Q: What does HSE06 hybrid DFT give for AlGeNaSe₄ (I222)?
A: The calculated band gap is 2.37 eV.

Q: What does DFT (PBEsol) give for Li₂Se₃SnSrTe (Cm)?
A: The calculated band gap is 1.12 eV.